DFT results

PBEsol run on orthorhombic zinc silicon nitride finished: unit cell volume (Z = 4) = 164.5 Å³
WC run on iron platinum (FePt) (Pm-3m) (remark: not the ground state) finished: unit cell volume (2 atoms) = 27.64 Å³, volume per atom = 13.82 Å³
PET-OMat-S+D3(BJ) (machine-learned potential) run on C5H5NO3S (P21/c) finished: unit-cell volume (Z = 4) = 577.7 Å³
r2SCAN run on SrAu2GeS2Se2 (P21212) finished: unit cell volume = 419.8 Å³, number of formula units Z = 2
PBEsol run on MnCo2Al5 (I4/mmm) finished: volume of the conventional unit cell (16 atoms) = 203.4 Å³
r2SCAN run on TiNbSi4 (Amm2) finished: volume of the conventional unit cell (12 atoms) = 174.3 Å³
OFR2 run on SrZrSeO6 (P312) finished: volume of the conventional unit cell (Z = 1) = 125.3 Å³
PBEsol run on TiIrAl5 (P4/mmm) finished: conventional cell volume = 112.3 Å³, number of formula units Z = 1
r2SCAN run on Sr2AuSn (Amm2) finished: volume of the unit cell = 262.4 Å³, number of formula units Z = 2
PET-OMAD-S (machine-learned potential) run on Mo2Al3 (I4/mmm) finished: unit cell volume (10 atoms) = 151.5 Å³
PBEsol run on Sn2Hg2SeTe3 (Cmmm) finished: unit-cell volume = 444.4 Å³, number of formula units Z = 2
r2SCAN run on InAuO2 (P63/mmc) finished: unit cell volume (8 atoms) = 118.0 Å³, volume per atom = 14.75 Å³
r2SCAN run on HfTaB2 (Amm2) finished: volume of the unit cell = 96.00 Å³, number of atoms in the cell = 8
r2SCAN run on PdPtCu (I4mm) finished: volume of the conventional unit cell (6 atoms) = 83.64 Å³
r2SCAN run on NdZn5 (P6/mmm) finished: volume of the conventional unit cell (6 atoms) = 103.4 Å³, volume per atom = 17.23 Å³
PBE run on Ba2ZrSnO6 (P4/mmm) finished: volume of the unit cell = 148.5 Å³, number of atoms in the cell = 10
r2SCAN run on RuPt4Ni3 (I4/mmm) finished: unit-cell volume (16 atoms) = 216.1 Å³
r2SCAN+rVV10 run on Cs3Zr2Cl9 (P63/mmc) finished: cell volume = 836.4 Å³, number of atoms in the cell = 28, volume per atom = 29.87 Å³
r2SCAN run on EuGa2 (Imma) finished: unit cell volume (Z = 4) = 262.6 Å³
MACE-MPA-0+D3(BJ) (machine-learned potential) run on H4Hg2As2BrCl (Pmm2) finished: unit-cell volume (10 atoms) = 221.3 Å³
HSE06 run on cubic boron arsenide (F-43m) finished: volume of the unit cell = 108.6 Å³, number of formula units Z = 4
r2SCAN+rVV10 run on LiBaYSe3 (P21/m) finished: unit-cell volume (12 atoms) = 329.3 Å³, volume per atom = 27.44 Å³
SevenNet-0 (machine-learned potential) run on HfZrMoAu (P4mm) (remark: doubtful: it relaxed to a cell whose proportions differ from the given one's by over 8%) finished: conventional cell volume = 78.12 Å³, number of atoms in the cell = 4
PBEsol run on Ba3Ag3Cd2InGe6 (F222) finished: volume of the unit cell (Z = 4) = 1393 Å³
PW91 run on C15 LuAl2 finished: cell volume (Z = 8) = 463.1 Å³
OFR2 run on Ga4Cd (C2/m) (remark: doubtful: it relaxed to a cell whose proportions differ from the given one's by over 8%) finished: cell volume V (Z = 2) = 194.7 Å³, volume per atom = 19.47 Å³
r2SCAN+rVV10 run on ordered PtS0.5Se1.5 (Pm) finished: volume of the unit cell = 124.4 Å³, number of atoms in the cell = 6
r2SCAN run on Hf2TiN (Immm) finished: unit cell volume = 129.8 Å³, number of formula units Z = 2
r2SCAN run on B2 LuIr (Pm-3m) finished: cell volume V (2 atoms) = 37.10 Å³
r2SCAN+rVV10 run on CsAsCl4 (P21) finished: conventional cell volume (12 atoms) = 378.2 Å³, volume per atom = 31.52 Å³
Stillinger-Weber (force field) run on mercury selenide (HgSe) (P42/mnm) finished: volume of the unit cell = 242.4 Å³, number of formula units Z = 4
r2SCAN run on phosphorus trioxide (P4O6) (Cmcm) finished: conventional cell volume (40 atoms) = 719.2 Å³, volume per atom = 17.98 Å³